{"formula": "IrGe", "sg": "Pnma", "xc": "HSE06", "unit cell volume [Å³]": 123.2, "number of atoms in the cell": 8}
{"formula": "Cu4SiGeS4Te2", "sg": "Cm", "xc": "r²SCAN", "volume of the unit cell (24 atoms) [Å³]": 491.8}